Calculated properties

CaMg4Ge3 (P4/mmm) / r2SCAN / states at the Fermi level per eV per atom of its element (Ca 3d): 0.13 / states at the Fermi level per eV per atom of its element (Ge 4s): 0.011 / states at the Fermi level per eV per atom of its element (Ge 4p): 0.28
CsNaY3(O2)F9 (P-6m2) / the Bethe-Salpeter equation for an X-ray absorption spectrum (on r2SCAN's bands) / cross-section at the first peak of the O K edge by the Bethe-Salpeter equation: 6.06 Mb
Tl3Np2ZrS6 (C2/m) / r2SCAN+rVV10 / sizes of spin moments (with spin-orbit coupling, Np): 3.47 μB / sizes of spin moments (with spin-orbit coupling, Zr): 0.36 μB / net spin moment (with spin-orbit coupling): 8.70 μB per formula unit
cubic Yb(111) on a cubic Rb2Se(111) substrate / r2SCAN+rVV10 (remark: this method failed a lab check: work of separation) / work of separation: 0.295 J/m²